Calculated properties

compound  space group  functional  result
NbVFe2Sb2  P-4m2  PET-OMat-S (machine-learned potential)  cell volume 102.1 Å³; number of atoms in the cell 6
ZrRh2  P6_3/mmc  SevenNet-0 (machine-learned potential)  cell volume 99.09 Å³; number of formula units Z 2
Cd2Ni3Si  R-3m  SevenNet-0 (machine-learned potential)  cell volume (hexagonal axes) 254.1 Å³; number of formula units Z 3; volume per atom 14.12 Å³
Ta4Pt3  P6/mmm  DFT (r2SCAN)  cell volume 117.1 Å³; number of atoms in the cell 7
Ta3Ag  Pm-3n  hybrid DFT (HSE06)  cell volume 142.2 Å³; number of formula units Z 2
NbTi3N4  Pmmm  GFN1-xTB (tight binding)  cell volume 68.28 Å³; number of atoms in the cell 8; volume per atom 8.535 Å³
ordered Hf0.5Zr0.5O2  P2_1/m  PET-OMat-S (machine-learned potential)  cell volume 136.8 Å³; number of atoms in the cell 12
SnIF  Pmn21  DFT (r2SCAN)  cell volume 171.7 Å³; number of formula units Z 2
smithsonite (ZnCO3)  R-3c  DFT (r2SCAN)  cell volume (hexagonal axes) 281.4 Å³; number of formula units Z 6; volume per atom 9.381 Å³
VRu2Si  P4/mmm  DFT (r2SCAN)  cell volume (4 atoms) 51.09 Å³
strontium triarsenide (SrAs3)  C2/m  hybrid DFT (HSE06)  cell volume 405.6 Å³; number of atoms in the cell 16
BaSi7P10  P1  DFT (r2SCAN)  cell volume 371.1 Å³; number of formula units Z 1; volume per atom 20.62 Å³
SrPbO3  P-1  DFT (r2SCAN)  cell volume (60 atoms) 985.2 Å³
Na2Pt2B  P4/mbm  DFT (r2SCAN)  cell volume (Z = 2) 159.8 Å³; volume per atom 15.98 Å³
GeSc2Se2Te2  P1  DFT-PBEsol  cell volume (14 atoms) 354.7 Å³
ordered Si0.5Sn0.5  C2/c  r²SCAN+rVV10  cell volume 424.3 Å³; number of atoms in the cell 16
SrAu2InSn  Imm2  DFT (r2SCAN)  cell volume 250.2 Å³; number of atoms in the cell 10; volume per atom 25.02 Å³
GaAlBP3  Imm2  DFT-PBEsol  cell volume (12 atoms) 205.4 Å³
In2SeS  P21/m  PBE+D3(BJ)  cell volume 196.7 Å³; number of formula units Z 2
PdAuAg6In4  Cm  DFT (LDA)  cell volume (Z = 2) 420.2 Å³
vanadium(IV) selenide (VSe2)  P-3m1  rev-vdW-DF2  cell volume (3 atoms) 58.58 Å³
anti-CdI2-type dititanium monoxide  P-3m1  GFN1-xTB (tight binding)  cell volume (3 atoms) 37.62 Å³
Cs2TiN2  Ibam  DFT-PBE  cell volume 528.0 Å³; number of atoms in the cell 20
CdSiN2  R-3m  PET-OMAD-S (machine-learned potential)  cell volume (hexagonal axes, Z = 3) 185.1 Å³
BaTa7O9  P4/mmm  HSEsol  cell volume (17 atoms) 212.4 Å³
La3Ag3Si2Ge  P-62m  DFT-PBEsol  cell volume (Z = 1) 199.0 Å³
ordered Cd0.75Zn0.25Pt  I4/mmm  DFT (r2SCAN)  cell volume 261.2 Å³; number of atoms in the cell 16; volume per atom 16.33 Å³
C2H6Cl5TaTe  Cmc2_1  r²SCAN+rVV10  cell volume 1038 Å³; number of atoms in the cell 60
Fe2PdNi  Pmm2  DFT-PBEsol  cell volume (Z = 1) 48.37 Å³
Mg4ZnGa  P4/mmm  TM  cell volume 114.2 Å³; number of atoms in the cell 6; volume per atom 19.03 Å³
Ti2ZrMoC4  C2/m  r²SCAN+D3(BJ)  cell volume (Z = 2) 171.5 Å³
CsCrO2  I-4  DFT (r2SCAN)  cell volume 289.8 Å³; number of formula units Z 4